Formula	Symmetry	Theory	Reflectance (450 nm) [%]	Reflectance (550 nm) [%]	Reflectance (633 nm) [%]	Reflectance (650 nm) [%]
ordered RuSn₀.₅Ge₀.₅	P4/mmm	r2SCAN meta-GGA	50	55	49	48
PuAuBi2	P4/nmm	r2SCAN+rVV10	57	59	58	57
B20 AlPd	-	r2SCAN meta-GGA	44	47	56	56
La4Zn3Si5	P-6m2	r2SCAN meta-GGA	45	48	51	51
ZnPtIrMg	F4̄3m	r2SCAN meta-GGA	56	59	62	62
ordered Mg₀.₇₅Zn₀.₂₅Pd₃	P4/mmm	r2SCAN meta-GGA	62	59	58	59
AgRh₂Mg₈	C2/m	r2SCAN meta-GGA	61	61	59	60
GaPd₅Y	P4/mmm	r2SCAN meta-GGA	53	53	51	51
Y₅Se₇	C2/m	r2SCAN+rVV10	25	20	17	16
InCu₂Ho₂	P4/mbm	r2SCAN meta-GGA	48	46	55	56
IrVTi₂	P4/mmm	r2SCAN meta-GGA	48	53	58	59
Rh₅NbSi	P4/mmm	r2SCAN meta-GGA	63	56	53	53